Simulation summary

Formula, Symmetry, Method, Result
orthorhombic CuCsO2, "Cmcm, orthorhombic", DFT (r2SCAN), volume of the unit cell 350.7 Å³; number of formula units Z 4; volume per atom 21.92 Å³
rhombohedral Sn2Co3S2, "R-3m, rhombohedral", optB86b-vdW, volume of the conventional unit cell (hexagonal axes) 323.4 Å³; number of formula units Z 3
rhombohedral Cu3Ni2Pt, "R-3m, rhombohedral", r²SCAN+rVV10, "cell volume (hexagonal axes, Z = 6) 423.3 Å³"
TaNb3N4, Pmm2, DFT (PBEsol), unit cell volume 85.18 Å³; number of formula units Z 1; volume per atom 10.65 Å³
RbPu4O12, C2/m, DFT (r2SCAN), unit-cell volume (34 atoms) 599.8 Å³; volume per atom 17.64 Å³
trigonal Ga2In2SSe3, "P3m1, trigonal", PBE+D3(BJ), conventional cell volume 208.6 Å³; number of atoms in the cell 8; volume per atom 26.08 Å³
Mg2ReTcO6, R3, DFT (r2SCAN), cell volume (hexagonal axes) 318.6 Å³; number of formula units Z 3
tetragonal Ti5PbBa4O15, "P4/mmm, tetragonal", DFT (r2SCAN), unit cell volume (25 atoms) 316.7 Å³